DFT results

[HSE06] triclinic Al3O3(BO3) (P-1): volume of the conventional unit cell = 179.0 Å³, number of atoms in the cell = 20
[r²SCAN] K5GdO4 (Pmmn): volume of the conventional unit cell (20 atoms) = 446.6 Å³
[SevenNet-0 (machine-learned potential)] rhombohedral InB3P2Sb2 (R3m): volume of the conventional unit cell (hexagonal axes, Z = 3) = 435.6 Å³
[r²SCAN] monoclinic Zr3Pd7 (C2/m): volume of the conventional unit cell = 331.0 Å³, number of formula units Z = 2
[r²SCAN] cubic K2Ge2O3 (I213): volume of the conventional unit cell = 514.4 Å³, number of formula units Z = 4, volume per atom = 18.37 Å³
[r²SCAN+rVV10] orthorhombic Ba5In4Te4S7 (Imm2): volume of the conventional unit cell = 1264 Å³, number of atoms in the cell = 40
[PET-MAD-S 1.6+D3(BJ) (machine-learned potential)] zinc-blende hafnium carbide: volume of the conventional unit cell (Z = 4) = 125.7 Å³, volume per atom = 15.71 Å³
[r²SCAN+D4] monoclinic BiS2 (bismuth disulfide) (C2/m): volume of the conventional unit cell = 581.5 Å³, number of atoms in the cell = 24